Computed values

* Ca2(O2)F2 in C2/m, absolute temperature 300 K: r2SCAN phonon frequency below which 50% of the heat is carried for a grain size of 100 nm 143 1/cm, phonon frequency below which 90% of the heat is carried for a grain size of 100 nm 268 1/cm
* In2RhS4 in Imma, absolute temperature 600 K: r2SCAN phonon frequency below which 50% of the heat is carried for a grain size of 100 nm 47 1/cm, phonon frequency below which 90% of the heat is carried for a grain size of 100 nm 149 1/cm
* AgAlSiSe4 in I-4, at 300 K: r2SCAN+rVV10 phonon frequency below which 50% of the heat is carried for a grain size of 100 nm 38 1/cm, phonon frequency below which 90% of the heat is carried for a grain size of 100 nm 123 1/cm
* NiTi4(PO4)6 in R-3, at 600 K: r2SCAN+U phonon frequency below which 50% of the heat is carried for a grain size of 100 nm 74 1/cm, phonon frequency below which 90% of the heat is carried for a grain size of 100 nm 378 1/cm